{"compound": "MgHgCd2S4", "space_group": "I-42m, No. 121", "system": "S-site vacancy (V_{S})", "method": "DD-RSH-CAM", "(0/2+) transition level above the valence band [eV]": 1.65, "(0/2+) transition level below the conduction band [eV]": 1.14}
{"compound": "4H-silicon carbide", "space_group": "P63mc, No. 186", "system": "H–Sc defect pair (H_{i}–Sc_{Si})", "method": "r2SCAN meta-GGA", "(2−/0) transition level above the valence band [eV]": 2.16}
{"compound": "SrGa2Si2O8", "space_group": "C2/c", "system": "Ga on Sr's site", "method": "r2SCAN with HSE06 band edges", "(−/+) transition level above the valence band [eV]": 3.27, "(−/+) transition level below the conduction band [eV]": 2.60}
{"compound": "CaZn2Sb2", "space_group": "P-3m1, No. 164", "system": "Sb-on-Zn antisite (Sb_{Zn})", "method": "r2SCAN+rVV10 with HSE06 band edges", "remark": "further charges may be stable", "(−/+) transition level above the valence band [eV]": 0.26, "(−/+) transition level below the conduction band [eV]": 0.24}
{"compound": "corundum (alumina)", "system": "N–C defect pair (N_{O}–C_{Al})", "method": "r2SCAN meta-GGA", "(2−/0) transition level above the valence band [eV]": 4.50, "(3−/2−) triple acceptor level above the valence band [eV]": 6.44}
{"compound": "HfZrO4", "space_group": "P21", "system": "B on Zr's site", "method": "DD-RSH-CAM", "(−/0) acceptor level above the valence band [eV]": 2.06, "(−/0) acceptor level below the conduction band [eV]": 4.68}
{"compound": "MgGeAs2", "space_group": "I-42d", "system": "Ge vacancy", "method": "HSE06 hybrid DFT", "remark": "further charges may be stable", "(0/2+) transition level above the valence band [eV]": 0.31, "(0/2+) transition level below the conduction band [eV]": 1.22, "(2−/0) transition level above the valence band [eV]": 1.40, "(2−/0) transition level below the conduction band [eV]": 0.13}
{"compound": "chalcopyrite magnesium germanium phosphide", "system": "Mg-site vacancy (V_{Mg})", "method": "r2SCAN with HSE06 band edges", "(3+/4+) transition level above the valence band [eV]": 0.01, "(3+/4+) transition level below the conduction band [eV]": 2.10, "(2+/3+) triple donor level above the valence band [eV]": 0.06, "(2+/3+) triple donor level below the conduction band [eV]": 2.05, "(2−/−) double acceptor level above the valence band [eV]": 0.96, "(2−/−) double acceptor level below the conduction band [eV]": 1.14}
{"compound": "calcium nitride fluoride", "space_group": "Fd-3m, No. 227", "system": "substitutional Li impurity at the Ca site (Li_{Ca})", "method": "HSE06 hybrid DFT", "remark": "further charges may be stable", "(−/0) acceptor level above the valence band [eV]": 0.65, "(−/0) acceptor level below the conduction band [eV]": 2.34}
{"compound": "Mg2HgS3", "space_group": "Fdd2", "system": "F on S's site, site 16b at 0.01 0.08 0.88", "method": "r2SCAN with HSE06 band edges", "(−/+) transition level above the valence band [eV]": 1.96, "(−/+) transition level below the conduction band [eV]": 0.79}
{"compound": "stannite-type copper zinc silicon sulfide", "system": "substitutional P impurity at the Si site (P_{Si})", "method": "r2SCAN with HSE06 band edges", "(0/+) donor level above the valence band [eV]": 1.54, "(0/+) donor level below the conduction band [eV]": 1.01, "(−/0) acceptor level above the valence band [eV]": 1.80, "(−/0) acceptor level below the conduction band [eV]": 0.74}
{"compound": "K2ThSeS2", "space_group": "C2/m, No. 12", "system": "substitutional Nb impurity at the Th site (Nb_{Th})", "method": "DD-RSH-CAM", "(2−/−) double acceptor level above the valence band [eV]": 3.86, "(2−/−) double acceptor level below the conduction band [eV]": 0.61}
{"compound": "MgCdTeSe", "space_group": "R3m, No. 160", "system": "Te-site vacancy (V_{Te})", "method": "DD-RSH-CAM", "remark": "further charges may be stable", "(0/2+) transition level above the valence band [eV]": 0.79, "(0/2+) transition level below the conduction band [eV]": 1.56, "(2−/0) transition level above the valence band [eV]": 2.28, "(2−/0) transition level below the conduction band [eV]": 0.07}
{"compound": "AgZn3InS5", "space_group": "P1, No. 1", "system": "substitutional Sr impurity at the Ag site (Sr_{Ag}), Wyckoff position 1a (0.5, 0.52, 0.6)", "method": "HSE06 hybrid DFT", "remark": "further charges may be stable", "(0/+) donor level above the valence band [eV]": 2.37, "(0/+) donor level below the conduction band [eV]": 0.03}
{"compound": "rocksalt magnesium oxide", "system": "substitutional F impurity at the O site (F_{O})", "method": "r2SCAN meta-GGA", "remark": "at or just beyond a band edge in HSE06", "(−/+) transition level above the valence band [eV]": 6.15}
{"compound": "KLi4NbO5", "space_group": "P-1, No. 2", "system": "O self-interstitial (O_{i})", "method": "r2SCAN with HSE06 band edges", "(+/2+) double donor level above the valence band [eV]": 0.60, "(+/2+) double donor level below the conduction band [eV]": 4.99, "(0/+) donor level above the valence band [eV]": 0.66, "(0/+) donor level below the conduction band [eV]": 4.93, "(−/0) acceptor level above the valence band [eV]": 2.88, "(−/0) acceptor level below the conduction band [eV]": 2.71}
{"compound": "ordered Ga0.25Al0.75Sb", "space_group": "P-43m, No. 215", "system": "Sb-on-Al antisite (Sb_{Al})", "method": "r2SCAN+rVV10 with HSE06 band edges", "(+/2+) double donor level above the valence band [eV]": 0.48, "(+/2+) double donor level below the conduction band [eV]": 0.65, "(0/+) donor level above the valence band [eV]": 0.85, "(0/+) donor level below the conduction band [eV]": 0.27}
{"compound": "monoclinic lanthanum niobate", "system": "Nb-on-La antisite (Nb_{La})", "method": "HSE06 hybrid DFT", "remark": "further charges may be stable", "(+/2+) double donor level above the valence band [eV]": 3.08, "(+/2+) double donor level below the conduction band [eV]": 2.29, "(0/+) donor level above the valence band [eV]": 3.84, "(0/+) donor level below the conduction band [eV]": 1.53, "(2−/0) transition level above the valence band [eV]": 4.65, "(2−/0) transition level below the conduction band [eV]": 0.72}
{"compound": "calcium pyroantimonate", "space_group": "Imma, No. 74", "system": "Sb self-interstitial (Sb_{i})", "method": "r2SCAN with HSE06 band edges", "remark": "further charges may be stable", "(0/+) donor level above the valence band [eV]": 3.76, "(0/+) donor level below the conduction band [eV]": 0.02}
{"compound": "Hg2ZnTe3", "space_group": "Cc", "system": "Li on Hg's site, site 4a at 0 0.08 0", "method": "r2SCAN+rVV10 with HSE06 band edges", "(−/0) acceptor level above the valence band [eV]": 0.01, "(−/0) acceptor level below the conduction band [eV]": 0.65}
{"compound": "wollastonite (calcium metasilicate)", "space_group": "P-1, No. 2", "system": "substitutional F impurity at the O site (F_{O}), on the 2i (0.24, 0.63, 0.52) site", "method": "HSE06 hybrid DFT", "(−/+) transition level above the valence band [eV]": 4.97, "(−/+) transition level below the conduction band [eV]": 1.69}
{"compound": "B-type scandium oxide", "system": "O self-interstitial (O_{i})", "method": "DD-RSH-CAM", "(+/2+) double donor level above the valence band [eV]": 1.54, "(+/2+) double donor level below the conduction band [eV]": 4.89, "(0/+) donor level above the valence band [eV]": 1.62, "(0/+) donor level below the conduction band [eV]": 4.81, "(2−/0) transition level above the valence band [eV]": 3.19, "(2−/0) transition level below the conduction band [eV]": 3.24}
{"compound": "alpha-calcium fluoride", "system": "F–Na defect pair (F_{i}–Na_{Ca})", "method": "PBE0", "(0/+) donor level above the valence band [eV]": 1.19, "(−/0) acceptor level above the valence band [eV]": 1.86, "(2−/−) double acceptor level above the valence band [eV]": 2.96}
{"compound": "rutile germanium dioxide", "system": "vacancy–N defect pair (V_{O}–N_{O})", "method": "r2SCAN meta-GGA", "remark": "N_O–v_O(+4) may not be converged", "(2+/4+) transition level above the valence band [eV]": -0.90}